DFT results

## tetragonal Ga4Pt3Ca2Si (No. 115)
r2SCAN meta-GGA results
n(Pt 5d) per atom summed over filled states: 9.1
centroid of the occupied Pt 5d PDOS (EF = 0): -3.68 eV
n(Ga 4s) per atom summed over filled states: 1.2
centroid of the occupied Ga 4s PDOS (EF = 0): -6.92 eV
n(Ga 4p) per atom summed over filled states: 2.3
centroid of the occupied Ga 4p PDOS (EF = 0): -3.69 eV

## orthorhombic Ta2CaLi2O7 (No. 62)
r2SCAN meta-GGA results
a-axis electron effective mass: 0.41 m0
electron m* (∥ c): 0.54 m0

## orthorhombic Al3Ir2CoZrHf2 (No. 38)
r2SCAN meta-GGA results
maximum ρλ over the transport axes: 43.8 ×10⁻¹⁶ Ω m²
transport spin polarisation: -2 %

## rhombohedral PaBi2NaS6 (No. 146)
r²SCAN+rVV10 results
formation enthalpy: -1.1 eV/atom

## Ca3La2Si4 (P21/c)
r2SCAN meta-GGA results
average Ca Bader charge: 1.33 e
average La Bader charge: 1.42 e
average Si Bader charge: -1.71 e

## K2CdSiTe4 (Fmm2)
HSE06 hybrid DFT results
theoretical density: 4.478 g/cm3
mean nearest-neighbour (NN) spacing: 2.855 Å
a-axis length: 12.23 Å
cell parameter along the b axis: 12.32 Å
unit cell dimension c: 21.52 Å

## orthorhombic In11Ba3 (No. 71)
r2SCAN meta-GGA results
remark: metallic, and in good metals electrons carry most of the heat
bulk modulus divided by modulus of rigidity: 2.26
longitudinal sound velocity vL: 3.00 km/s
S-wave velocity VS: 1.58 km/s
Debye-averaged speed of sound: 1.77 km/s
T_Debye: 169 K
minimum lattice thermal conductivity κ_min: 0.35 W m-1 K-1

## Ba4Mn2PtO10 (Cmce)
r²SCAN+U results
n(O 2p) per atom summed over filled states: 5.1
occupied O 2p band center relative to the valence band maximum: -2.51 eV

## cubic Pd7Zr (No. 225)
r2SCAN meta-GGA results
zirconium electric field gradient (Vzz): 0.00 ×10²¹ V/m²

## hexagonal Nb4TiTe8 (No. 194)
r²SCAN+rVV10 results
n(Te 5p) per atom summed over filled states: 4.2
centroid of the occupied Te 5p PDOS (EF = 0): -3.26 eV

## triclinic iodine(III) chloride (No. 2), at 1.5 GPa
r²SCAN+D3(BJ) results
calculated energy band gap: 1.7 eV

## Ba2PdF6(100) (Cmce)/Cu2CdGeTe4(001) (I-42m) heterojunction
r²SCAN+rVV10 with HSE06 band edges results
VBO (film − the substrate): -2.86 eV
CBO (film − the substrate): 0.637 eV